## mercuric telluride (HgTe) (#136)
PBEsol+D3(BJ) results
volume of the conventional unit cell (8 atoms): 281.8 Å³

## Mg2PtSi (P63/mmc)
DFT (LDA) results
volume of the conventional unit cell (8 atoms): 131.1 Å³

## Fe3Co4Ni2Ge3 (P-3m1)
PET-OMat-S (machine-learned potential) results
volume of the conventional unit cell (12 atoms): 142.1 Å³
volume per atom: 11.84 Å³

## Sn₂Pb₂SSe₃ (#156)
DFT (r2SCAN) results
volume of the conventional unit cell (8 atoms): 276.7 Å³

## In5N4P (R3m)
DFT (r2SCAN) results
volume of the conventional unit cell (hexagonal axes): 520.3 Å³
number of formula units Z: 3

## Ba₄P₂O (#64)
DFT (r2SCAN) results
volume of the conventional unit cell (28 atoms): 893.5 Å³

## K4AsF (R-3m)
PBE+D3(BJ) results
volume of the conventional unit cell (hexagonal axes): 527.1 Å³
number of formula units Z: 3

## Rb₄Ge(P₂S₆)₂ (#15)
MS2 results
volume of the conventional unit cell: 2423 Å³
number of atoms in the cell: 84

## lead(II) sulfide (PbS) (#63)
rev-vdW-DF2 results
volume of the conventional unit cell (8 atoms): 207.8 Å³
volume per atom: 25.98 Å³

## intermetallic Pt₇Cu₂ (#162)
DFT (r2SCAN) results
volume of the conventional unit cell: 131.1 Å³
number of atoms in the cell: 9

## Al4PAs2Sb (R3m)
DFT (r2SCAN) results
volume of the conventional unit cell (hexagonal axes, 24 atoms): 571.2 Å³

## intermetallic Y₃ScPt₄Ag₄ (#8)
PET-MAD-S 1.6 (machine-learned potential) results
volume of the conventional unit cell (24 atoms): 473.8 Å³

## vanadium technetium chloride VTcCl₆ (#2)
r2SCAN+U+rVV10 results
volume of the conventional unit cell: 368.5 Å³
number of formula units Z: 2

## tin mercury zinc sulfide Sn₂HgZnS₄ (#8)
hybrid DFT (HSE06) results
volume of the conventional unit cell: 394.8 Å³
number of atoms in the cell: 16
volume per atom: 24.68 Å³

## TiP-type molybdenum monocarbide
DFT (PBEsol) results
volume of the conventional unit cell: 81.65 Å³
number of formula units Z: 4
volume per atom: 10.21 Å³

## indium gallium oxide InGa₃O₆ (#146)
GFN1-xTB (tight binding) results
volume of the conventional unit cell (hexagonal axes): 331.9 Å³
number of formula units Z: 3
volume per atom: 11.06 Å³

## Mg2Zn2SnWO8 (C2/m)
hybrid DFT (HSE06) results
volume of the conventional unit cell (Z = 2): 320.1 Å³
volume per atom: 11.43 Å³

## K3Cl2Br (Immm)
PET-OMat-S+D3(BJ) (machine-learned potential) results
volume of the conventional unit cell: 387.9 Å³
number of atoms in the cell: 12
volume per atom: 32.32 Å³

## Cu₂In₂Se₃S (#5)
r2SCAN+D3(BJ) results
volume of the conventional unit cell (16 atoms): 372.6 Å³
volume per atom: 23.29 Å³

## yttrium orthoaluminate (YAlO₃) (#167)
WC results
volume of the conventional unit cell (hexagonal axes): 303.0 Å³
number of formula units Z: 6
volume per atom: 10.10 Å³

## Ti4Ta4SiGe3 (Amm2)
HSE03 results
volume of the conventional unit cell: 404.3 Å³
number of atoms in the cell: 24
volume per atom: 16.85 Å³

## Ta5Ni4As4 (I4/m)
DFT (r2SCAN) results
volume of the conventional unit cell (26 atoms): 372.8 Å³

## intermetallic LuGa₃ (#221)
MACE-MPA-0 (machine-learned potential) results
volume of the conventional unit cell: 74.56 Å³
number of atoms in the cell: 4

## SrMgPH (P-6m2)
hybrid DFT (HSE06) results
remark: doubtful: the cell's symmetry or starting geometry may have kept it from a lower structure
volume of the conventional unit cell: 73.66 Å³
number of formula units Z: 1